Simulation summary

IrSiP (space group Pmn21) was studied in DFT (r2SCAN), where its unit cell volume (Z = 2) equals 90.96 Å³. Within PET-OMat-S (machine-learned potential), Zn₂IrAg (space group #119) is found to have a unit-cell volume of 120.8 Å³ and a number of atoms in the cell of 8. Within DFT (PBEsol), Ni₄CuPt₂Rh (space group #139) is found to have a volume of the unit cell of 194.1 Å³ and a number of formula units Z of 2. Within DFT (r2SCAN), ReTa (space group #221) is found to have a conventional cell volume (Z = 1) of 32.36 Å³.